DFT results

DFT-r2SCAN predicts that the 119Sn Mössbauer spectrum of Ir1 Ni2 Sn4 [R-3m, No. 166] has a mean isomer shift against CaSnO3 or SnO2 of 1.86 mm/s.
DFT-r2SCAN predicts that the 119Sn Mössbauer spectrum of Ga1 Pt3 Sn4 Y2 [P-4m2, No. 115] has a mean isomer shift against CaSnO3 or SnO2 of 1.55 mm/s.
DFT-r2SCAN predicts that the 119Sn Mössbauer spectrum of La3 Ni1 Sn7 [Amm2, No. 38] has a mean isomer shift against CaSnO3 or SnO2 of 2.20 mm/s.
DFT-r2SCAN predicts that the 119Sn Mössbauer spectrum of Au2 Ca6 Sn7 [C2/m, No. 12] has a mean isomer shift against CaSnO3 or SnO2 of 2.05 mm/s.